Simulation summary

crystal; symmetry; system; theory; tensile surface stress averaged over directions [N/m]
epsilon1-tricopper germanide(010) surface; -; outermost layer half a layer of CuGe, subsurface 2 Cu; r2SCAN; 1.1
Zr2N2Se; P63/mmc; (0001) surface, ending in half a plane of Se over Zr; r2SCAN; 0.1
intermetallic Ba8RhPtAu2(010) surface; #10; outermost layer half a layer of Ba2Rh, subsurface Ba2Au; r2SCAN; 0.1
manganese uranium nitride MnU2N3; #71; (011) surface plane, outermost layer half a layer of Mn, subsurface N; r2SCAN; -0.3
Ca2NSbZn(101) surface; #123; outermost layer half a layer of CaZn, subsurface CaSbN; r2SCAN; 0.8
terbium cobalt boride TbCo4B; #191; (10-11) surface plane, outermost layer half a layer of Tb, subsurface Co; r2SCAN; 0.9
manganese aluminum (MnAl); #51; (101) surface plane, outermost layer half a layer of Al, subsurface half a layer of Al and Mn; r2SCAN; 1.0
Mo2Ni3O11Se(010) surface; #2; outermost layer Ni3O8, subsurface 2 Mo; r2SCAN+U; 2.8
D023-Ga3Zr(101) surface; -; outermost layer half a layer of Ga, subsurface Ga, Ga and Zr; r2SCAN; 1.5
δ-Pd2Al3; P-3m1; (0001) surface, ending in Al over Pd; r2SCAN; 1.7
C2SiTa3(0001) surface; #194; outermost layer half a layer of Si, subsurface Ta; r2SCAN; 3.9
PtB; R-3m; (01-12) surface, ending in B over Pt; r2SCAN; 2.9
Cd2SSe2Zn(110) surface; #36; outermost layer ZnS, subsurface CdSe; r2SCAN+rVV10; 0.0
CoGa4; Im-3m; (100) surface, ending in half a plane of Co over 4 Ga; r2SCAN; 0.3
Y3Au2; P4/mbm; (100) surface, ending in half a plane of Y over Au; r2SCAN; 0.4
intermetallic NpPt(001) surface; #63; outermost layer NpPt, subsurface NpPt; r2SCAN; 0.9